DFT results

PtPd2Al [Fmmm]
functional: r²SCAN
unit cell volume: 469.3 Å³
number of atoms in the cell: 32

Ti₂BeGe₂ [P4/mbm, tetragonal]
functional: r²SCAN
unit-cell volume: 148.1 Å³
number of formula units Z: 2
volume per atom: 14.81 Å³

TiAg₂Al [Fm3̄m, cubic]
functional: EAM (force field)
volume of the unit cell: 286.9 Å³
number of formula units Z: 4

Li₅NbO₅ [C2/c, monoclinic]
functional: r²SCAN
volume of the conventional unit cell: 451.9 Å³
number of formula units Z: 4
volume per atom: 10.27 Å³

CdO [Pm-3n]
functional: r²SCAN
volume of the unit cell: 243.5 Å³
number of atoms in the cell: 12
volume per atom: 20.29 Å³

Mg₂LaCdP₃ [P6₃/mmc, hexagonal]
functional: r2SCAN+SOC
unit cell volume: 335.9 Å³
number of atoms in the cell: 14

VSiC₂ [Pmn2₁, orthorhombic]
functional: r²SCAN
conventional cell volume: 87.29 Å³
number of formula units Z: 2

Zr₄Pd₃PtSnGeSi₂ [Cm, monoclinic]
functional: r²SCAN
unit-cell volume: 940.0 Å³
number of formula units Z: 4

half-Heusler ZrCoAs
functional: GGA-PBEsol
volume of the unit cell (Z = 4): 192.0 Å³

Ag₂CdCl₄ [C2/m, monoclinic]
functional: MACE-MPA-0 (machine-learned potential)
volume of the unit cell (14 atoms): 371.2 Å³

ScAuSTe [Pmm2, orthorhombic]
functional: PET-OMAD-S (machine-learned potential)
unit-cell volume: 88.05 Å³
number of atoms in the cell: 4

SrLa₂Rh₂ [C2/m, monoclinic]
functional: r²SCAN
cell volume V: 622.2 Å³
number of atoms in the cell: 20

Ge₂IrO₆ [C2/c, monoclinic]
functional: r²SCAN
unit-cell volume (Z = 4): 446.4 Å³

CoTaTe₅ [Cmcm, orthorhombic]
functional: r2SCAN+rVV10
volume of the conventional unit cell (Z = 4): 728.3 Å³

ScMgAu₂ [P4/mmm, tetragonal]
functional: PET-OMat-S (machine-learned potential)
volume of the unit cell (Z = 1): 76.16 Å³
volume per atom: 19.04 Å³

SrAs₂O₆ [P6₃/mcm, hexagonal]
functional: HSE06
conventional cell volume (Z = 2): 223.0 Å³
volume per atom: 12.39 Å³

Pt₂FeAl [P4/mmm, tetragonal]
functional: r²SCAN
unit cell volume (Z = 1): 56.28 Å³
volume per atom: 14.07 Å³

demicheleite-(I) (BiSI)
functional: rev-vdW-DF2
unit cell volume (Z = 4): 368.4 Å³
volume per atom: 30.70 Å³

MgNi(CN)₂ [R3̄m, rhombohedral]
functional: r²SCAN
unit cell volume (hexagonal axes, Z = 3): 211.7 Å³

RhGa₃ [Pm3̄m, cubic]
functional: PET-OMAD-S (machine-learned potential)
volume of the unit cell: 58.36 Å³
number of atoms in the cell: 4
volume per atom: 14.59 Å³

Li₃Cd [Fm3̄m, cubic]
functional: PET-OMAD-S (machine-learned potential)
volume of the unit cell (Z = 4): 283.1 Å³

SrAlSi [Cmcm]
functional: GGA-PBEsol
unit cell volume (12 atoms): 271.1 Å³

NbNi₂ [P6₃/mmc, hexagonal]
functional: SevenNet-l3i5 (machine-learned potential)
cell volume V (12 atoms): 155.6 Å³

KSbO₂ [Pbcm, orthorhombic]
functional: r2SCAN+rVV10
conventional cell volume (Z = 4): 318.2 Å³